AlLi$_3$F$_6$ (No. 33) by r2SCAN → magnetic moment per formula unit 0.00 μB
BeNaAs (No. 194) by r2SCAN → magnetic moment per formula unit 0.00 μB
L12 NiPt3 (Pm-3m) by optB88-vdW (remark: doubtful; other calculations of this phase find no net moment) → magnetic moment per formula unit 1.29 μB
Ta$_2$MnSi$_4$N$_9$ (No. 156) by r2SCAN → magnetic moment per formula unit 3.77 μB
OsMgSc$_2$ (No. 123) by r2SCAN → magnetic moment per formula unit 0.00 μB
Ni4Cu3Ag2 (Imm2) by r2SCAN (remark: another spin order may be lower) → magnetic moment per formula unit 1.58 μB
Mg$_3$Th$_2$Y (No. 164) by r2SCAN → magnetic moment per formula unit 0.00 μB
PbCaSe$_2$ (No. 166) by rev-vdW-DF2 → magnetic moment per formula unit 0.00 μB